First-principles data

| formula | space group | method | remark | result |
|---|---|---|---|---|
| indium sesquioxide | C2/m | PBEsol | - | unit cell volume 368.5 Å³; number of formula units Z 6 |
| manganese orthostannate | Pbam | r2SCAN+U | - | unit cell volume 161.6 Å³; number of atoms in the cell 14; volume per atom 11.54 Å³ |
| KSr15Ir8Ta8O48 | R3 | r2SCAN | - | unit cell volume (hexagonal axes) 3036 Å³; number of formula units Z 3; volume per atom 12.65 Å³ |
| TlGeBrI2 | Cm | PBE | - | conventional cell volume 456.1 Å³; number of formula units Z 2 |
| CaHf2O6Sr | P4mm | MACE-MPA-0+D3(BJ) (machine-learned potential) | - | volume of the unit cell 139.4 Å³; number of formula units Z 1 |
| zinc-blende carborundum | - | MS2 | - | unit cell volume (Z = 4) 83.12 Å³; volume per atom 10.39 Å³ |
| YGaAl2N4 | Pmm2 | PET-MAD-S 1.6+D3(BJ) (machine-learned potential) | - | unit cell volume (8 atoms) 82.04 Å³ |
| In3KSn | P4/nmm | r2SCAN | - | unit cell volume 309.6 Å³; number of formula units Z 2 |
| La2S2Te | Immm | r2SCAN+rVV10 | - | unit-cell volume (10 atoms) 357.0 Å³; volume per atom 35.70 Å³ |
| Ag2Ga2SSe3 | C2 | r2SCAN | - | volume of the unit cell 382.4 Å³; number of atoms in the cell 16 |
| zinc tin diarsenide | R3m | OFR2 | - | cell volume (hexagonal axes, 12 atoms) 298.0 Å³; volume per atom 24.84 Å³ |
| monoclinic chromium trichloride | - | revPBE+D3 | D3 may have made this false | cell volume V 343.5 Å³; number of formula units Z 4; volume per atom 21.47 Å³ |
| C3Ta2 | Cmcm | r2SCAN | - | cell volume (Z = 4) 203.7 Å³; volume per atom 10.19 Å³ |
| SiSn | R3m | PBEsol | - | unit-cell volume (hexagonal axes) 1131 Å³; number of formula units Z 21 |
| NpO12Tl2W3 | R-3m | r2SCAN+U | - | volume of the conventional unit cell (hexagonal axes) 890.5 Å³; number of formula units Z 3; volume per atom 16.49 Å³ |
| Ag2MgSe3SiTe | Cm | PBEsol | - | unit cell volume 415.0 Å³; number of atoms in the cell 16 |
| CuP3Ti5 | Amm2 | PBEsol | - | cell volume 247.3 Å³; number of formula units Z 2; volume per atom 13.74 Å³ |
| MgNi2Si2 | I4/mmm | r2SCAN | - | cell volume 138.2 Å³; number of formula units Z 2 |
| AuIn3P2Te2 | P-4m2 | PET-MAD-S 1.6+D3(BJ) (machine-learned potential) | - | unit cell volume 230.5 Å³; number of atoms in the cell 8 |
| CsGeI6Sb | P312 | LAK | - | cell volume V (Z = 1) 457.3 Å³; volume per atom 50.81 Å³ |
| Pb2ScNbO6 | P4/mmm | PET-OMat-S (machine-learned potential) | - | cell volume V 138.9 Å³; number of atoms in the cell 10 |
| Co2NiRuSi2 | P3m1 | r2SCAN | doubtful | cell volume 66.96 Å³; number of atoms in the cell 6; volume per atom 11.16 Å³ |
| CdS7Zn6 | R3m | Stillinger-Weber (force field) | - | unit-cell volume (hexagonal axes) 858.9 Å³; number of atoms in the cell 42 |
| Cs6CdC48 | Cmmm | PBEsol | - | volume of the conventional unit cell 1515 Å³; number of formula units Z 2; volume per atom 13.77 Å³ |